Q: What does TM give for SbSc2Se [P4/mmm, No. 123]?
A: The volume of the conventional unit cell (Z = 1) is 90.35 Å³ and the volume per atom is 22.59 Å³.

Q: What does PET-MAD-S 1.6 (machine-learned potential) give for Ag3AlF8 [C222, No. 21]?
A: The cell volume (24 atoms) is 364.9 Å³ and the volume per atom is 15.21 Å³.

Q: What does PBEsol give for wurtzite gallium(III) nitride [P63mc, No. 186]?
A: The conventional cell volume (4 atoms) is 45.51 Å³.

Q: What does LDA give for Ga3In2P4Sb [Cm]?
A: The volume of the unit cell (20 atoms) is 462.5 Å³.

Q: What does r2SCAN give for CdMg3S3Se [Amm2, No. 38]?
A: The volume of the conventional unit cell is 385.8 Å³ and the number of atoms in the cell is 16.

Q: What does r2SCAN give for LuO4Y [Cm, No. 8]?
A: The volume of the conventional unit cell is 150.0 Å³ and the number of atoms in the cell is 12.

Q: What does PBEsol give for Mg3S4Se2Zn3 [P3m1, No. 156]?
A: The unit cell volume (Z = 1) is 263.4 Å³.

Task: estimate the r2SCAN result for CsPtF3 [Pm-3m].
Answer: volume of the conventional unit cell (5 atoms) 86.80 Å³